sodium stannite (P21/c) | r2SCAN+rVV10 | formation enthalpy -1.5 eV per atom
Cd in Ga20In16N36 (800 nm thick, doping 4E17 cm-3) | VASP (PBE+U) | log₁₀ τ_SRH -5.95 s